Simulation summary

Q: What does r²SCAN+rVV10 give for tetragonal BiNPr2 (No. 129)?
A: The mean Bader basin volume (Pr) is 21.5 Å³, the mean Bader basin volume (Bi) is 47.9 Å³ and the mean Bader basin volume (N) is 15.6 Å³.

Task: estimate the r²SCAN+rVV10 result for triclinic Cl2I (No. 1).
Answer: mean Bader basin volume (I) 34.7 Å³ and mean Bader basin volume (Cl) 30.6 Å³

Q: What does DFT (r2SCAN) give for cubic AgAuPtY (No. 216)?
A: The mean Bader basin volume (Y) is 13.7 Å³, the mean Bader basin volume (Pt) is 23.8 Å³, the mean Bader basin volume (Ag) is 17.6 Å³ and the mean Bader basin volume (Au) is 22.7 Å³.

Q: What does DFT (r2SCAN) give for gamma-Al4Cu9?
A: The mean Bader basin volume (Cu) is 14.4 Å³ and the mean Bader basin volume (Al) is 7.6 Å³.